Simulation summary

Task: estimate the r²SCAN result for GaGeP (space group P3m1, trigonal).
Answer: unit cell volume (6 atoms) 127.0 Å³

Task: estimate the GGA-PBE result for SrTaN2 (space group R-3m, rhombohedral).
Answer: cell volume V (hexagonal axes) 160.0 Å³ and number of atoms in the cell 12

Task: estimate the PBE0 result for Sr7Mg16NiO24 (space group P1, triclinic).
Answer: unit-cell volume 582.7 Å³, number of formula units Z 1 and volume per atom 12.14 Å³

Q: What does PET-OMAD-S (machine-learned potential) give for SnGe3Pb6 (space group I-4m2, tetragonal)?
A: The volume of the unit cell is 696.4 Å³ and the number of formula units Z is 2.

Task: estimate the GGA-PBEsol result for delta′-niobium mononitride.
Answer: unit cell volume 41.78 Å³ and number of formula units Z 2

Q: What does PET-MAD-S 1.6+D3(BJ) (machine-learned potential) give for selenium monosulfide (SeS) (space group P1, triclinic) (remark: doubtful: it relaxed to a cell whose proportions differ from the given one's by over 8%)?
A: The cell volume is 159.7 Å³ and the number of atoms in the cell is 6.

Task: estimate the MACE-MPA-0 (machine-learned potential) result for InAl3P3Sb (space group Pmm2, orthorhombic).
Answer: cell volume (8 atoms) 192.8 Å³

Q: What does r²SCAN give for lithium peroxide (LiO) (space group P-62m, hexagonal)?
A: The unit cell volume is 96.41 Å³ and the number of atoms in the cell is 12.

Task: estimate the r²SCAN result for Cs4BaSr3Bi4 (space group I-42m, tetragonal).
Answer: cell volume V 1246 Å³ and number of formula units Z 2

Q: What does GGA-PBEsol give for anti-ThCr2Si2-type La2BiO2?
A: The unit cell volume (Z = 2) is 228.7 Å³.

Q: What does N12-SX give for Ca2MgNSb (space group P4/mmm, tetragonal)?
A: The cell volume (5 atoms) is 102.0 Å³ and the volume per atom is 20.41 Å³.

Task: estimate the vdW-DF-C09 result for TaRu3 (space group Pm-3m, cubic).
Answer: unit cell volume 57.63 Å³ and number of atoms in the cell 4